Crystal & Space group & Functional & Result \\
\hline
dicobalt silicide (Co2Si) & Fm-3m, cubic & r2SCAN+rVV10 & cell volume V (12 atoms) 141.7 Å³ \\
Ru2EuGe2 & I4/mmm, tetragonal & GGA-PBE & cell volume V (10 atoms) 187.6 Å³; volume per atom 18.76 Å³ \\
Ti3Sr2O8 & Cmm2, orthorhombic & r2SCANh & cell volume V 305.5 Å³; number of atoms in the cell 26 \\
Hf15SnO32 & P1 & r²SCAN & cell volume V 554.4 Å³; number of atoms in the cell 48 \\
Zn2CuAg & P4/mmm, tetragonal & PET-OMAD-S (machine-learned potential) & cell volume V (Z = 1) 54.83 Å³ \\
Zr4N2O5 & I4cm, tetragonal & r²SCAN & cell volume V (88 atoms) 1052 Å³ \\
ZnHgTe2 & P3m1, trigonal & LAK & cell volume V 135.5 Å³; number of formula units Z 1 \\
MgYLa2O & P4/mmm & MACE-MPA-0 (machine-learned potential) & cell volume V 127.7 Å³; number of atoms in the cell 5 \\
Cd2Cu4SiGeS8 & Pm, monoclinic & r2SCAN+rVV10 & cell volume V (16 atoms) 307.2 Å³ \\
Tm2CuO4 & P21/c & r2SCAN+U & cell volume V 166.9 Å³; number of atoms in the cell 14 \\
NbTiCN & R3m, rhombohedral & r²SCAN & cell volume V (hexagonal axes, 12 atoms) 125.2 Å³ \\
indium metal (In) & R-3m, rhombohedral & vdW-DF2 & cell volume V (hexagonal axes) 101.8 Å³; number of atoms in the cell 3 \\
Al6Cu & R-3, rhombohedral & r²SCAN & cell volume V (hexagonal axes) 320.6 Å³; number of atoms in the cell 21 \\
Zn3Be2SSe4 & I-4m2, tetragonal & HSE & cell volume V 399.3 Å³; number of formula units Z 2 \\
Hf2CAs & P6_3/mmc, hexagonal & r²SCAN & cell volume V 126.7 Å³; number of formula units Z 2 \\
ZrCr6AlSn5 & P-6m2 & GGA-PBE & cell volume V 217.6 Å³; number of atoms in the cell 13; volume per atom 16.74 Å³ \\
PdS2 & P21/c & r2SCAN+rVV10 & cell volume V 114.6 Å³; number of atoms in the cell 6 \\
CdCN2 & R-3m & PET-OMAD-S (machine-learned potential) & cell volume V (hexagonal axes) 156.6 Å³; number of formula units Z 3 \\
Zr2AsP & R3m, rhombohedral & r²SCAN & cell volume V (hexagonal axes) 233.6 Å³; number of formula units Z 3 \\
AlGa2BAs4 & Cm, monoclinic & HSE & cell volume V 325.9 Å³; number of formula units Z 2 \\
TiScO3 & Pmn2_1, orthorhombic & r²SCAN & cell volume V 195.8 Å³; number of formula units Z 4; volume per atom 9.789 Å³ \\
potassium hexafluoroprotactinate(V) (KPaF6) & Cmme, orthorhombic & r²SCAN & cell volume V (Z = 4) 536.6 Å³ \\
GaZr2Y & Cmcm, orthorhombic & r²SCAN & cell volume V (16 atoms) 379.0 Å³; volume per atom 23.69 Å³ \\
Bi12Se19 & R-3m, rhombohedral & r2SCAN+rVV10 & cell volume V (hexagonal axes, Z = 3) 2677 Å³ \\